ScPaTiO6 (P-31c) | r²SCAN with spin–orbit coupling | VB spin splitting: 0.00 meV | valence-band linear Rashba/Dresselhaus spin-splitting coefficient: 0.00 eV Å | SOC-induced conduction-band spin splitting: 0.00 meV | CB spin-splitting coefficient α: 0.00 eV Å
RhIn3 (P42/mnm) | r²SCAN | resistivity–mean free path product along the worst axis: 47.4 ×10⁻¹⁶ Ω m²
CaZn₂Al₂ (I4/mmm), (001) facet, outermost layer half a layer of Ca, subsurface Zn | r²SCAN | work function Φ: 2.81 eV
SrRh₂(SeO₃)₄ (P2/m) | r²SCAN | bulk modulus: 65 GPa
scheelite strontium tungstate | r²SCAN | average net Bader charge per Sr atom: 1.70 e | average net Bader charge per W atom: 2.98 e | average net Bader charge per O atom: -1.17 e
NaZnPSe₄ (I4̄) | r²SCAN+rVV10 | energy above the hull (EAH): 55 meV atom⁻¹ | E_coh: 3.02 eV per atom | ρ: 3.83 g/cc
magnesium orthovanadate (Cmce) | PBEsol+U | theoretical VBM–CBM gap: 3.62 eV; vs experiment: optical gap 3.85 eV (fundamental absorption boundary, optical absorption)
HfSn₂PtS₈ (P3m1), (0001) in-plane biaxial strain of +3.6% | rev-vdW-DF2 | optical transition energy (median): 3.568 eV | E(ε) − E(0): 26.64 meV atom⁻¹ | avg. in-plane stress (+ = tension): 5.247 GPa
Li₂CaAl₂Si₂ (R3̄m) | the RPA on formation and cohesion (on r²SCAN's orbitals) | cohesive energy in the random-phase approximation: 3.16 eV per atom | formation energy E_f at the RPA level: -0.33 eV per atom
Er₃Pt (Pnma) | r²SCAN | per-atom electron population of the occupied Er(5d) states: 2.0 | EF-referenced center of mass of the occupied Er 5d partial DOS: -1.75 eV | per-atom electron population of the occupied Pt(5d) states: 8.9 | EF-referenced center of mass of the occupied Pt 5d partial DOS: -3.97 eV
Ag₂ZnF₈ (P2₁/c) | r²SCAN (remark: without LO-TO splitting) | highest-frequency Γ mode without LO–TO splitting: 628 cm^-1
CaNiGeSi (Cmcm) | r²SCAN | interband ε2 averaged over 800–2500 nm: 21